First-principles data

We ran r2SCAN with HSE06 band edges on Pd vacancy in Ca2PdO4 in Pbam (remark: further charges may be stable) and found that its FWHM at 300 K of the luminescence from hole capture by a centre of charge -2 is 0.34 eV.
When a Cl-on-O substitution in LuNbO₄ in P2/c, no. 13 (4g (0.25, 0.07, 0.59)) is calculated with r2SCAN with HSE06 band edges (remark: further charges may be stable), the FWHM at 300 K of the luminescence from hole capture by a centre of charge 0 is 0.58 eV.
We ran r²SCAN on Ni₄Ga₃ in R3̄, no. 148 and found that its hyperbolic bandwidth is 0.00 eV and its absorptive part ε_2 of the interband dielectric function averaged from 800 to 2500 nm is 24.
We ran r²SCAN on Au₂PdAl in Fmmm, no. 69 and found that its Fermi-level DOS including spin-orbit effects is 0.31 per eV per atom.
When MgRu2Zn in P4mm is calculated with r²SCAN, the Ru 4d PDOS at E_F (states/eV/Ru atom) is 0.54 and the Zn 3d PDOS at E_F (states/eV/Zn atom) is 0.003.
We ran r²SCAN on FrMnAs in P4/nmm, no. 129 and found that its mean-field ordering temperature is 996 K, its Curie–Weiss temperature is -1710 K, its spin wave (SW) bandwidth W_SW is 112 meV and its slowest magnon speed is 9.3 km s⁻¹.
We ran r2SCAN with HSE06 band edges on a N-on-O substitution in perovskite SrBiO₃ (Wyckoff 4e, x = 0.23, y = 0.69, z = 0.45, equilibrated with the competing phases the compound would decompose into) (remark: further charges may be stable) and found that its defect formation energy with E_F halfway between the VBM and CBM is 4.77 eV.
We ran r²SCAN on the (1 1 1) cubic BaMoO₃ surface (terminated by a half layer of Mo over BaO₃) and found that its outward relaxation of surface Mo atoms relative to the slab center is -0.17 Å.
We ran r²SCAN on BaPd₃Zn₉ in C2/m, no. 12 and found that its L* is 84, its CIELAB a* (+ red, − green) is 1, its CIELAB yellow-blue coordinate b* is 7 and its chroma C* is 7.
We ran r2SCAN shifted to the HSE06 gap on SrHf4(AsO4)6 in R-3 and found that its direct absorption onset at α = 1 μm⁻¹ is 6.85 eV, its computed E_onset − E_g is 0.37 eV, its direct absorption onset at α = 10 μm⁻¹ is 7.19 eV, its direct absorption coefficient at 589 nm is 0.00 per μm and its limiting efficiency of a 0.5-micrometre-thick solar cell based on the direct absorption spectrum is 0.0 %.
We ran r2SCAN+rVV10 on the fluorite ThO₂(110)/pyrochlore La₂Zr₂O₇(110) interface and found that its separation work is 1.69 J/m², its shortest nearest-neighbor distance across the interface is 2.12 Å and its interface dipole Δ is -0.752 eV.
We ran r2SCAN+rVV10 with HSE06 band edges on a F-on-Se substitution in As₂Se₃ in P1̄, no. 2 (2i site at (0.32, 0.78, 0.89)) and found that its no-phonon line energy for hole trapping by the defect in charge state 0 is 1.01 eV, its Franck-Condon shift d_FC for capture of a hole by a center of charge 0 is 0.44 eV, its average phonon energy for hole capture in charge state 0 is 12 meV, its Huang–Rhys factor (lower bound) for hole capture in the 0 charge state is 36.3, its classical barrier ΔE_b for non-radiative hole capture in the 0 charge state is 0.19 eV and its peak emission energy E_em for hole capture at charge 0 (if radiative) is 0.57 eV.
We ran r²SCAN on the (101̄0) Ba₃MgTa₂O₉ surface in P3̄m1, no. 164 (terminated by a half layer of BaMgO over 2 O, from the bulk band edges) and found that its conduction band minimum below the vacuum level is 1.05 eV.
We ran DD-r2SCANH with spin-orbit coupling on BaCaMgWN₄ in P1̄, no. 2 and found that its computed band gap is 3.22 eV.
When Tl₂GaTi(AsO₄)₃ in P2₁3, no. 198 is calculated with r²SCAN, the BTE-calculated LTC along the a axis at 300 K using r2SCAN is 1.15 W/mK, the lattice thermal cond. κ_latt ∥ b (T = 300 K, r2SCAN, Boltzmann eq.) is 1.15 W/mK, the c-axis lattice thermal conductivity at 300 K from the Boltzmann transport equation with r2SCAN is 1.15 W/mK, the r2SCAN BTE mean free path Λ_50 at 50% thermal conductivity accumulation at 300 K is 24.7 nm, the r2SCAN-BTE orientationally averaged lattice thermal conductivity at 300 K in the isotopically pure limit is 1.15 W/mK and the four-phonon scattering fraction for heat-carrying modes at 300 K from the Boltzmann transport equation with r2SCAN is 18.7 %.
We ran r²SCAN on beta-Ta in P4₂/mnm, no. 136 and found that its vibrational contribution to the free energy at 50 K is 23 meV/atom, its vibrational contribution to the free energy at 100 K is 18 meV/atom, its vibrational contribution to the free energy at 200 K is -5 meV/atom, its vibrational contribution to the free energy at 298 K is -41 meV/atom, its vibrational contribution to the free energy at 600 K is -192 meV/atom and its vibrational contribution to the free energy at 1000 K is -453 meV/atom.
When a Hf-on-Nb substitution in R-Nb₂O₅ in C2/m, no. 12 is calculated with r2SCAN with HSE06 band edges, the zero-phonon energy for electron capture at a centre of charge 0 is 2.57 eV.
We ran r2SCAN+rVV10 on CrTeCl in P3m1, no. 156 and found that its convex hull distance ΔE_hull is 14 meV/atom, its energy of cohesion is 3.47 eV/atom, its theoretical density is 4.87 g cm⁻³ and its formation energy with SOC is -0.943 eV/atom.
We ran r²SCAN on La₃Ni₂PdSn₃ in P6̄2m, no. 189 and found that its K_0 is 85 GPa.
We ran OFR2 on NpCuS₂ in P2₁/c, no. 14 and found that its max. atomic spin moment m_s is 3.784 μB.
When Sr₂PtGa₁₀ in I4/mmm, no. 139 is calculated with r²SCAN, the volume-normalised absorption cross-section of a small spherical particle in water over 400–700 nm is 12 μm²/μm³ and the volume-normalised absorption cross-section of a small spherical particle in water over 700–1350 nm is 5.6 μm²/μm³.
We ran r²SCAN on NiGe₂ in Cmce, no. 64 and found that its per-atom electron population of the occupied Ni(3d) states is 8.9, its normalized first moment of the occupied Ni 3d projected density of states about E_F is -2.66 eV, its per-atom electron population of the occupied Ge(4s) states is 1.5, its normalized first moment of the occupied Ge 4s projected density of states about E_F is -8.86 eV, its per-atom electron population of the occupied Ge(4p) states is 2.7 and its normalized first moment of the occupied Ge 4p projected density of states about E_F is -4.50 eV.
We ran r²SCAN on Y₂Nb₂GeSi in P4mm, no. 99 and found that its 11 component of the elastic stiffness tensor in Voigt notation is 155 GPa, its 12 component of the elastic stiffness tensor in Voigt notation is 122 GPa, its 13 component of the elastic stiffness tensor in Voigt notation is 55.8 GPa, its 33 component of the elastic stiffness tensor in Voigt notation is 186 GPa, its 44 component of the elastic stiffness tensor in Voigt notation is 70.3 GPa and its 66 component of the elastic stiffness tensor in Voigt notation is 105 GPa.
We ran r2SCAN+rVV10, harmonic on maslovite (BiPtTe) and found that its lowest r2SCAN vibrational frequency among modes that double the unit cell (negative for an imaginary mode) is 33 1/cm, its highest Γ-point phonon frequency without LO-TO splitting (r2SCAN) is 152 1/cm, its minimum optical phonon frequency at q = 0 (r2SCAN, imaginary given as negative) is 47 1/cm, its mode-averaged phonon frequency ω_avg from the r2SCAN meta-GGA is 104 1/cm, its vibrational zero-point energy at the r²SCAN level is 19.4 meV/atom and its ω_upper/ω_lower of the lowest phonon gap (r2SCAN, 1 if none) is 1.
When SrMoO₃(HAsO₄)·H₂O in C2/c, no. 15 is calculated with r²SCAN, the H–O nearest-neighbor distance is 0.97 Å, the As–O nearest-neighbor distance is 1.67 Å, the Mo–O nearest-neighbor distance is 1.73 Å and the Sr–O nearest-neighbor distance is 2.46 Å.
When Cu₂VO₃(PO₄) in Cm, no. 8 is calculated with r2SCAN and HSE06, the position of the strongest infrared absorption band is 786 1/cm, the highest infrared intensity among the vibrational modes is 2075 km/mol, the total integrated IR intensity is 10266 km/mol and the maximum polar-mode LO frequency ω_LO is 1170 1/cm.
We ran r²SCAN on SrCoIn2 in Cmcm and found that its volume is 23.5 A^3/atom.
When hole transport in AlSnSe in R3̄m, no. 166 is calculated with r2SCAN with spin–orbit coupling (remark: The undoped crystal's own electrons and holes change the coefficient by 10 μV/K or more up to 10²⁰ per cm³ at 300 K, up to 10²⁰ at 600 K and up to 10²¹ at 900 K, and the second set's often at heavier doping and lower temperature too. Those values, of which some even have their sign reversed, hang on the overlap, and on giving electrons and holes the same relaxation time. r2SCAN can close a real gap. HSE06 gives these bands no gap), the maximum S²σ/τ at 900 K is 1.8 ×10¹⁰ W/(m K² s).
We ran r2SCAN+rVV10 on C₈H₁₂ClCu in P1̄, no. 2 and found that its pressure derivative of the band gap is -11.8 meV/GPa, its computed change in band gap per unit volumetric strain is 0.12 eV, its computed V(∂E_g^dir/∂V) is 0.08 eV and its B is 9.9 GPa.
We ran r2SCAN+rVV10 with HSE06 band edges on the orthorhombic LaRh(010)/rhombohedral Ba₂BiSbO₆(112̄0) interface (remark: this method failed a lab check: a barrier's change between two metals on one substrate) and found that its p-type SBH is 1.87 eV.
We ran r²SCAN on the (0 0 1) Ba(BF₄)₂ surface in C2/m, no. 12 (terminated by 2 F over B) and found that its surface energy is 0.27 J/m².
When ZrTi₃Te₈ in R3̄m, no. 166 (under uniaxial strain of -1.5% in the [11̄00] direction, other dimensions fixed) is calculated with DFT-LDA, the N(E) within ~0.4 eV of E_F is 0.491 states/eV per atom.